{"compound": "manganese(IV) carbonate", "space_group": "P2_1/c", "method": "r²SCAN+U", "magnetization M [μB per atom]": 0.33}
{"compound": "Fr2KPbF6", "space_group": "Fm-3m", "method": "r2SCAN", "magnetization M [μB per atom]": 0.00}
{"compound": "Sr3MnO5", "space_group": "Immm", "method": "r²SCAN+U", "magnetization M [μB per atom]": 0.00}
{"compound": "Sr2AlO3F", "space_group": "P4/nmm", "method": "r²SCAN+rVV10", "magnetization M [μB per atom]": 0.00}
{"compound": "CaZr2N3", "space_group": "P-3m1", "method": "r2SCAN", "magnetization M [μB per atom]": 0.00}
{"compound": "Co3NiAlSi3", "space_group": "R3", "method": "r2SCAN", "magnetization M [μB per atom]": 0.00}
{"compound": "Ir2Be2Zn", "space_group": "P4/mbm", "method": "r2SCAN", "magnetization M [μB per atom]": 0.00}
{"compound": "Zr2Fe12As7", "space_group": "Pm", "method": "r2SCAN", "magnetization M [μB per atom]": 0.54}
{"compound": "YTi2Ge2", "space_group": "I4/mmm", "method": "r2SCAN", "magnetization M [μB per atom]": 0.00}
{"compound": "RuNi3Cu4", "space_group": "Cmm2", "system": "+3.38% shear strain between [010] and [100]", "method": "HSE06", "magnetization M [μB per atom]": 0.51}
{"compound": "Rh3Pt2Ni", "space_group": "P3m1", "method": "WC", "remark": "not the ground state", "magnetization M [μB per atom]": 0.31}
{"compound": "Sc4As3Te", "space_group": "Cmmm", "method": "r²SCAN+rVV10", "magnetization M [μB per atom]": 0.00}
{"compound": "Na2CuBr4", "space_group": "C2/m", "method": "r²SCAN+rVV10", "magnetization M [μB per atom]": 0.00}
{"compound": "Sc4MoN4", "space_group": "I4/mmm", "method": "r2SCAN", "magnetization M [μB per atom]": 0.00}
{"compound": "Rb3AgCu2Cl8", "space_group": "P-3m1", "method": "r²SCAN+rVV10", "magnetization M [μB per atom]": 0.00}
{"compound": "LaWB4", "space_group": "Pbam", "method": "PBEsol", "magnetization M [μB per atom]": 0.00}